DFT results

formula; space group; functional; remark; result
tetragonal Ir12Ru3Mn; P4/mmm; DFT-r2SCAN; -; total magnetic moment per formula unit 2.79 μB
Pt3Ni3Mg2; Pmmm; optB86b-vdW+SOC; another spin order may be lower; total spin moment per formula unit 1.72 μB
rhombohedral ZrLiAsS; R3m; DFT-HSE06; -; net moment per formula unit 0.00 μB
tetragonal Ag2BaSe2; I4/mmm; r2SCAN+rVV10; -; magnetic moment 0.00 μB/formula unit
monoclinic Ti2NaGe2NOF18; P2_1; DFT-r2SCAN; -; net moment 0.00 μB/formula unit
FrVCl3; P63/mmc; r2SCAN+U+rVV10; -; magnetic moment 0.00 μB/formula unit
Ni7Li5; Pmm2; DFT-r2SCAN; another spin order may be lower; magnetic moment 3.16 μB/formula unit
anti-ThCr2Si2-type BiEr2O2; -; PBEsol+SOC; other calculations of this phase find no net moment; magnetic moment 5.37 μB/formula unit
tetragonal Sn2Pt2Mn3; I-42d; DFT-r2SCAN; -; magnetic moment 13.01 μB/formula unit
RhInSn; F-43m; DFT-PBEsol; -; magnetic moment per formula unit 0.00 μB
tetragonal Pd2BeS3; I-4m2; DFT-r2SCAN; -; total spin moment 0.00 μB/formula unit
monoclinic ZnCuSrF7; P2_1/c; DFT-HSE06; -; magnetic moment 0.00 μB/formula unit
monoclinic GaCa4NaAs2Te3; P2_1/c; r2SCAN+rVV10; -; magnetic moment 0.00 μB per formula unit
trigonal Lu4NH4; P-3m1; DFT-PBE; -; magnetic moment 0.00 μB/formula unit
hexagonal VP; P6_3/mmc; r2SCAN+rVV10; -; magnetic moment 0.00 μB/formula unit
tetragonal GaCo3; I4/mmm; DFT (LDA); -; magnetic moment per formula unit 3.41 μB
tetragonal Ru2SrGe2; I4/mmm; DFT-r2SCAN; -; total spin moment per formula unit 0.00 μB
monoclinic CoBaNaF6; Cc; DFT-r2SCAN; another spin order may be lower; magnetic moment 4.00 μB per formula unit
hexagonal CuMg4La; P-62m; DFT-r2SCAN; -; total magnetic moment 0.00 μB per formula unit
Li2CrTiO4; Imma; DFT-r2SCAN; -; total magnetic moment per formula unit 2.0 μB
Zr3Ga; Pm-3m; DFT-PBEsol; -; total spin moment 0.00 μB per formula unit
monoclinic BiMgPd4Mn2; C2/m; DFT-PBEsol; another spin order may be lower; total magnetic moment per formula unit 8.70 μB
tetragonal Ti2CoBa2O7; P-42_1m; r2SCAN+U; the magnetic order is undecided; net magnetic moment 0.00 μB per formula unit
triclinic HfTe7S8O32; P1; DFT-HSE06; -; total spin moment 0.00 μB per formula unit